Computed values

[LDA] Pd4Sr2As3(100) surface (space group I-4m2), thickness t = 4.3 Å (remark: doubtful): N(E) within ~0.2 eV of EF = 0.735 states/eV per atom
[HSE] PdCs2H2 (space group Pnnm), point defect Pt_{Pd}, substituted fraction x = 1/6: calculated widest band gap in the vicinity of the Fermi level = 2.564 eV, calculated energy gap between occupied and unoccupied states = 2.564 eV
[HSE] Y2Co3Ge (space group R-3m) (remark: doubtful: the cells may be in different spin or electronic states, so their differences needn't come from the stated change): N(E) within ~0.4 eV of EF = 0.561 states/eV per atom
[r²SCAN] MnPF (space group P-1), T = 300 K: median mean free path of heat-carrying phonons = 31 nm, thermal-conductivity-weighted median phonon group velocity = 2.7 km s⁻¹, median lifetime of heat-carrying phonons = 10 ps
[r2SCAN+rVV10] amorphous Ge37Sb14Te39Se10 (remark: a learned potential made the glass; this method failed its lab check; its conductivities tend to be low): thermal conductivity (Allen-Feldman, 300 K) = 0.177 W/(m·K), coefficient of thermal diffusivity at room temperature = 0.134 mm²/s
[HSE] SnSiC (space group P-3m1), [1-100] axis strained uniaxially by -3%: lowest optical-branch frequency at the BZ center (negative for an imaginary mode) = 80.94 1/cm
[HISS] Ir3Pt (space group Cmmm): calculated energy gap = 0.00 eV
[r²SCAN] Al5CuLa (space group P4/mmm): ρλ along the worst axis = 20.3 ×10⁻¹⁶ Ω m²
[r²SCAN] 3C-SiC (space group F-43m), V_{Si}–O_{C}: E(+1/0) - E_VBM = 0.74 eV, E(0/−1) - E_VBM = 1.80 eV
[evGW0 from r2SCAN] Zn4Sb2Te3 (space group P2221): lowest direct quasiparticle bandgap at the evGW₀ level = 2.05 eV
[HSE06+SOC] CdS0.4375Se0.4375Te0.125/InAs interface grown on GaSb(110) (remark: this method failed a lab check: barrier for electrons): electron barrier from CdS0.4375Se0.4375Te0.125 into InAs = -0.353 eV
[r²SCAN] HfTa4Ru5 (space group P4/mmm): density of states at the Fermi level = 0.68 per eV per atom
[r²SCAN] CoAsP (space group P21/c): E_hull = 0.0 meV atom⁻¹, cohesive energy (E_coh) = 4.07 eV atom⁻¹, crystallographic density Dx = 6.46 g/cm³
[r²SCAN] In2ZnY2 (space group C2/m): plasma frequency = 2.82 eV, root mean square (RMS) electron velocity on the Fermi surface = 4.10 ×10⁵ m/s, electrical resistivity times electron MFP = 27.3 ×10⁻¹⁶ Ω m², minimum plasma frequency = 2.62 eV, highest plasma frequency ωp in any direction = 2.94 eV, ρ × λ (best axis) = 25.1 ×10⁻¹⁶ Ω m²
[r²SCAN] Nb2TiMg (space group P4/nmm): atomic volume = 19.0 Å³ per atom
[r²SCAN] hexagonal ZnLiSb (space group P63mc) (remark: signs depend on the cell's orientation): ionic contribution to the electro-optic coefficient r33 = -0.24 pm/V, ionic contribution to the electro-optic coefficient r13 = -2.04 pm/V, ionic contribution to the electro-optic coefficient r51 = -0.55 pm/V
[r²SCAN] YBiTeO6 (space group P-31c): C11 = 253 GPa, C12 = 124 GPa, C13 = 91.4 GPa, C33 = 129 GPa, C44 = 69.8 GPa, C15 = 12.0 GPa
[DD-RSH-CAM with spin-orbit coupling] NbBr5 (space group P-1), structure from r2SCAN with the rVV10 vdW correction: calculated energy gap = 3.06 eV; vs observed: NbBr5 (phase not stated): band gap 2.0 eV
[LDA] ZnGeSe (space group P3m1): atomic volume = 19.1 Å³ per atom
[r2SCAN+U] CsWP2O8 (space group C2/m): O 2p orbital occupancy per atom = 5.0, centroid of the occupied O 2p PDOS (E_VBM = 0) = -4.19 eV
[r²SCAN] RuNi2Sc4 (space group R-3m): atomic volume = 17.7 Å³ per atom
[r2SCAN+SOC] LuLaO3 (space group R-3), electrons as charge carriers: largest ratio of power factor to scattering time at room temperature with a thermopower of at least 100 μV/K in magnitude = 3.4 ×10¹⁰ W/(m K² s)
[LDA] Cs2RbAs (space group Fm-3m): atomic volume = 37.4 Å³ per atom
[r²SCAN] TiPb3O5 (space group P21): high-frequency dielectric constant ε∞ (r2SCAN) = 5.29